Simulation summary

Compound  Space group  System  Theory  Remark  Result
AcCuOTe  P4/nmm, #129  -  hybrid DFT (HSE06)  -  calculated band gap 2.20 eV
Sr2Ag2ZrS5  C2/m, #12  -  r2SCAN + spin-orbit coupling  The undoped crystal's own electrons and holes change the coefficient by 10 μV/K or more up to 10¹⁸ per cm³ at 600 K and up to 10¹⁹ at 900 K, and the second set's often at heavier doping and lower temperature too. Those values, of which some even have their sign reversed, hang on the gap, and on giving electrons and holes the same relaxation time. r2SCAN usually makes a gap too narrow. HSE06 gives these bands a gap of 1.16 eV  lowest principal conductivity over scattering time at 300 K without doping 4.8e-06 ×10¹⁸ per Ω m s; lowest principal conductivity over scattering time at 600 K without doping 0.0046 ×10¹⁸ per Ω m s; lowest principal conductivity over scattering time at 900 K without doping 0.055 ×10¹⁸ per Ω m s
MgZrPtAu  F-43m  -  DFT (r2SCAN)  -  mean net atomic charge of Mg from Bader analysis 1.61 e; mean net atomic charge of Zr from Bader analysis 1.80 e; mean net atomic charge of Pt from Bader analysis -1.89 e; mean net atomic charge of Au from Bader analysis -1.52 e
Li2AuSb  F-43m, #216  uniaxially strained by +0.75% along [110]  DFT (LDA)  -  electronic DOS in a window of about ±0.2 eV centered on the Fermi energy 0.088 states/eV per atom; energy difference ΔE with respect to the unstrained lattice 0.135 meV per atom; uniaxial stress (tension positive) 0.378 GPa
Pt6Ni5Si  Cmmm  (010) surface, 5.8 Å film  PBEsol+DMFT  -  max. long-lived d moment (PM state) 0.758 μ_B; largest equal-time local magnetic moment of any d shell 1.071 μ_B; mass enhancement factor 3.017
C14H12BrNO4  C2, #5  -  r2SCAN+rVV10  -  electric field gradient (EFG) Vzz at nitrogen nuclei 3.07 ×10²¹ V/m²; EFG asymmetry parameter η at the N site 0.35; magnitude of e²qQ/h at the N site 1.52 MHz; highest NQR transition frequency for N 1.27 MHz; electric field gradient (EFG) Vzz at bromine nuclei 72.1 ×10²¹ V/m²; EFG asymmetry parameter η at the Br site 0.07
UO3  Pm-3m, #221  U_i  r2SCAN with HSE06 band edges  further charges may be stable; The perfect crystal gains by a distortion that a defect or a carrier set off in another calculation, so it is probably unstable at 0 K, and these numbers are for the undistorted form  ZPL energy for electron capture by the +6 charge state 1.69 eV; reorganization energy for electron capture by the q = +6 defect 0.08 eV; average phonon energy ⟨ħω⟩ for electron trapping at a defect of charge +6 65 meV; vertical emission energy for radiative electron capture by the +6 state 1.61 eV; spectral width of the emission at T = 300 K (e⁻ capture, initial q = +6) 0.19 eV
K3Sm3ThSe8  R-3m, #166  -  r2SCAN+rVV10  4f levels left out  calculated band gap 2.31 eV